Crystal	Symmetry	Functional	Electronic density of states near the Fermi level (within about 0.4 eV) [states/eV per atom]	Spin polarization near E_F [%]	Largest local spin magnetic moment μ_spin [μB]
Sc2Fe2Ge3	Cmcm	r²SCAN	0.554	-29.37	2.655